LBO (lithium triborate) (Pna2_1, no. 33) was studied in Boltzmann equation in r²SCAN, where its off-diagonal fraction κOD/κL at room temperature (BTE, r2SCAN) equals 10 %, its mean phonon thermal conductivity at room temperature calculated with the r2SCAN functional equals 5.72 W/m·K, its κL,max/κL,min at room temperature (r2SCAN, BTE) equals 1.44, its worst-direction phonon thermal conductivity kph at room temperature (Boltzmann transport, r2SCAN) equals 4.91 W/m·K and its mean relative phonon linewidth at room temperature (BTE, r2SCAN) equals 1.6 %. When it is measured, the thermal conductivity is 3.5 W/(m K) (single crystal).